Formula; Space group; Theory; Result
YPdAs2; P4/nmm; GGA-PBEsol; "conventional cell volume 151.3 Å³; number of atoms in the cell 8; volume per atom 18.91 Å³"
trigonal Zn2SSe; P3m1; Stillinger-Weber (force field); "conventional cell volume 170.6 Å³; number of atoms in the cell 8; volume per atom 21.32 Å³"
rhombohedral Ca4As2ClI; R-3m; PBEsol+D3(BJ); "conventional cell volume (hexagonal axes) 630.2 Å³; number of formula units Z 3; volume per atom 26.26 Å³"
orthorhombic CsCrICl2; Pnma; r²SCAN+rVV10; "conventional cell volume 651.4 Å³; number of formula units Z 4"
MnCoGe2; C2/m; r²SCAN; "conventional cell volume 227.8 Å³; number of formula units Z 4"
monoclinic GeSi2; Cm; PET-MAD-S 1.6 (machine-learned potential); conventional cell volume (24 atoms) 502.9 Å³
InO; Immm; r²SCAN; "conventional cell volume (Z = 4) 146.4 Å³; volume per atom 18.30 Å³"
orthorhombic WMo; Cmme; EAM (force field); "conventional cell volume 126.2 Å³; number of formula units Z 4; volume per atom 15.78 Å³"
trigonal CdTiMoO6; P3; r²SCANh; "conventional cell volume (9 atoms) 108.4 Å³; volume per atom 12.04 Å³"
orthorhombic Li2(B2H7)(BH4); Cmmm; r²SCAN; "conventional cell volume (64 atoms) 536.3 Å³; volume per atom 8.380 Å³"
RbNbO(AsO4)Cl; P4/nmm; r²SCAN; "conventional cell volume 347.6 Å³; number of atoms in the cell 18"
tetragonal BaPtCuGe2; I-4m2; HSE03+SOC; conventional cell volume (Z = 2) 213.6 Å³